Simulation summary

* Ge(SeO$_{3}$)$_{2}$ (Pa$\bar{3}$): DFT-r2SCAN ε$_{s}$ 8
* HfP$_{2}$S$_{7}$ (Fddd): r2SCAN+rVV10 average net Bader charge per Hf atom 2.23 e, average net Bader charge per P atom 1.60 e, average net Bader charge per S atom -0.78 e
* diamond-cubic Ge, electron transport: HSE06+SOC maximum S²σ/τ at 300 K 16 ×10¹⁰ W/(m K² s), maximum S²σ/τ at 600 K 60 ×10¹⁰ W/(m K² s), maximum S²σ/τ at 900 K 120 ×10¹⁰ W/(m K² s)
* AgCoPO$_{4}$ (I$\bar{4}$): r2SCAN+U compression modulus 79 GPa